Pd5GeSi (P4/mmm) was studied in DFT-r2SCAN, where its (ρλ)_max (worst transport axis) equals 31.7 ×10⁻¹⁶ Ω m².
Mg4YLa3 (P4/mmm) was studied in DFT-r2SCAN, where its (ρλ)_max (worst transport axis) equals 54.1 ×10⁻¹⁶ Ω m² and its spin polarisation of the current equals -4 %.
Sn5Ga2Ca5 (C2/m) was studied in DFT-r2SCAN, where its atomic volume equals 27.2 Å³/atom.
Within DFT-r2SCAN, IrSrGeSi2 (I4mm) is found to have a zz component of the Sr electric-field-gradient tensor in its principal axis system of 1.20 ×10²¹ V/m², a ηQ(Sr) of 0.00, a magnitude of the Sr quadrupole coupling constant of 8.84 MHz, a highest pure quadrupole resonance frequency of strontium of 1.47 MHz, a zz component of the Ge electric-field-gradient tensor in its principal axis system of -8.36 ×10²¹ V/m² and a ηQ(Ge) of 0.00.
Within DFT-HSE06, B2CS (I-42d) is found to have a ΔEf of -0.24 eV/atom.
Within r²SCAN + SOC, p-type carriers in GaKH2 (Cmcm) is found to have a (PF/τ)_max (300 K) of 60 ×10¹⁰ W/(m K² s), a (PF/τ)_max (600 K) of 85 ×10¹⁰ W/(m K² s) and a (PF/τ)_max (900 K) of 99 ×10¹⁰ W/(m K² s).
Within DFT-r2SCAN, Mo2V (I4/mmm) is found to have an ε2^inter(3 eV) of 21 and an ε2^inter(5 eV) of 19.
Within r²SCAN+U, KScPuCl6 (P-31c) is found to have a total magnetic moment per atom of 0.67 μB/atom.
InCaCsO3 (Cmcm) was studied in r²SCAN shifted to the HSE06 gap, where its real part of the refractive index for E ∥ a at 589 nm equals 1.88, its n (E ∥ b, λ = 589 nm) equals 1.90 and its refractive index at 589 nm for light polarized along c equals 1.89.
Within r²SCAN+U, Na2MnGeF6 (R3) is found to have a Bader volume averaged over Na sites of 8.4 Å3, a Bader volume averaged over Mn sites of 10.6 Å3, a Bader volume averaged over Ge sites of 15.0 Å3 and a Bader volume averaged over F sites of 15.6 Å3.
Within DFT-r2SCAN, Ti6BSb2 (P-62m) is found to have a ρ_calc of 5.997 g/cm³, a mean nearest-neighbour (NN) spacing of 2.547 Å, an a of 7.001 Å, a unit-cell edge length c of 3.532 Å and a mean Sb-site bond distance (CN = 9) of 2.815 Å.
Within DFT-r2SCAN, C15 Co2Zr is found to have an unscreened free-electron (Drude) plasma energy of 3.24 eV, a ħω of the lowest plasmon of 16.22 eV, a LSPR quality factor −ε′/ε″ (λ = 633 nm) of 0.07, a solar absorptance αs (opaque) of 38 %, a daylight transmittance of a 10 nm film of 15 % and an interband ε2 averaged over 800–2500 nm of 50.
Within r²SCAN + SOC, YbBr2 (Pbca) is found to have a r2SCAN band gap with spin-orbit coupling of 0.63 eV.
Within DFT-PBEsol, LaYSc2Au4Al4 (C2/m) is found to have a compression modulus of 98 GPa.
RhCuLa2O6 (P-1) was studied in r²SCAN+U, where its DOS at EF equals 0.14 per eV per atom.
GaInTe (P3m1) was studied in DFT-PBEsol, where its atomic volume equals 26.2 Å³/atom.
Within r²SCAN+rVV10 with HSE06 band edges, the rhombohedral Bi2Te2S(0001)/HfO2(010) (Pbca) heterojunction is found to have a valence band lineup (Bi2Te2S measured from HfO2) of 2.73 eV and a conduction band lineup (Bi2Te2S measured from HfO2) of -3.05 eV.
Within DFT-r2SCAN, the (001) facet of Ti2Ba3O7 (I4/mmm) (BaO termination above TiO2) is found to have an outward relaxation of surface Ba atoms relative to the slab center of -0.01 Å and an outward relaxation of surface O atoms relative to the slab center of -0.02 Å.
Within r²SCAN+rVV10, Sc3Sb2Te (P63/mmc) is found to have a total DOS at the Fermi energy calculated with SOC of 0.37 per eV per atom.
Within DFT-HSE06, PbMgCd4O2(OH)6F4 (Pm) is found to have a theoretical minimum vertical gap between the valence and conduction bands of 2.12 eV and a theoretical electronic band gap Eg with SOC included of 2.12 eV.
Sn2Al2Se5 (C2/m) was studied in r²SCAN+rVV10, where its mean Bader effective charge QB of Al equals 2.21 e, its mean Bader effective charge QB of Sn equals 0.97 e and its mean Bader effective charge QB of Se equals -1.27 e.
Rb5Br4F (I4) was studied in r²SCAN+rVV10, where its formation energy relative to the convex hull equals 46 meV atom⁻¹, its energy of cohesion equals 3.22 eV/atom and its ρ_calc equals 3.49 g/cm³.
spinel Cr2HgO4 was studied in DFT-HSE06, where its ε∞ equals 5.10, its index of refraction equals 2.26, its linear birefringence equals 0.000, its reflectivity below the band gap equals 0.149 and its optical polarizability equals 11.3 Å³ per formula unit.
Within DFT-r2SCAN, YbHfP2 (R-3m) is found to have a L* of 68, a colour parameter a* of 2, a CIELAB b* of -4 and a chroma C* of 4.
Within r²SCAN+D4, the (101) facet of C2ONSF (Pca21) is found to have a surface energy σ of 0.12 J m-2.
Within HSE06 + SOC, BaP2 (P21/c) is found to have a ratio of electrical conductivity to relaxation time along the highest-conductivity axis at 600 K without doping of 0.00016 ×10¹⁸ per Ω m s, a ratio of electrical conductivity to relaxation time along the highest-conductivity axis at 900 K without doping of 0.011 ×10¹⁸ per Ω m s, an undoped electrical conductivity normalised by relaxation time τ (second principal axis, 600 K) of 9.4e-05 ×10¹⁸ per Ω m s, an undoped electrical conductivity normalised by relaxation time τ (second principal axis, 900 K) of 0.0069 ×10¹⁸ per Ω m s, an undoped electrical conductivity normalised by relaxation time τ (third principal axis, 600 K) of 7e-05 ×10¹⁸ per Ω m s and an undoped electrical conductivity normalised by relaxation time τ (third principal axis, 900 K) of 0.0051 ×10¹⁸ per Ω m s.
P63/mmc Cr2AlC(0001) on P31c Ge3N4(10-10) was studied in r²SCAN+rVV10 (remark: this method failed a lab check: work of separation), where its separation work equals 3.07 J m-2.
Sb3Se2 (R-3m) (-3.6% biaxial strain in the (0001) plane) was studied in DFT (LDA) (remark: without LO-TO splitting), where its highest Γ-point phonon frequency equals 190 cm^-1.
Within r²SCAN + SOC, electron transport in Pd3Sr2O8 (R-3m) (remark: The undoped crystal's own electrons and holes change the coefficient by 10 μV/K or more up to 10¹⁸ per cm³ at 600 K and up to 10¹⁹ at 900 K, and the second set's often at heavier doping and lower temperature too. Those values hang on the gap, and on giving electrons and holes the same relaxation time. r2SCAN usually makes a gap too narrow. HSE06 gives these bands a gap of 2.35 eV) is found to have a (PF/τ)_max (300 K) of 22 ×10¹⁰ W/(m K² s), a (PF/τ)_max (600 K) of 28 ×10¹⁰ W/(m K² s) and a (PF/τ)_max (900 K) of 30 ×10¹⁰ W/(m K² s).
Within SevenNet-l3i5 (machine-learned potential), AlLu (Pm-3m) (uniaxial strain ∥ [001]: +0.8%) is found to have a softest optical mode frequency at q = 0 (negative if unstable) of 235.1 cm^-1.
Within DFT-HSE06, Na2UO6Te (R3) is found to have a theoretical electronic band gap of 2.44 eV.
Within DFT-r2SCAN, BiPt6Sc12 (Im-3) is found to have a ΔEf of -0.91 eV/atom.